V6MnCo (Amm2) / SOGGA (remark: doubtful: it includes the strain energy of another functional's geometry) / total energy with respect to the P4/mmm-ordered phase: 4.324 meV/atom
orthorhombic CaSnS2 (#74) / r²SCANh (remark: doubtful: it includes the strain energy of another functional's geometry) / total energy with respect to the P4/mmm-ordered phase: 22.34 meV/atom
rhombohedral PdHgIn4 (#166) / BEEF-vdW (remark: doubtful: it includes the strain energy of another functional's geometry) / total energy with respect to the P4/mmm-ordered phase: -0.116 meV/atom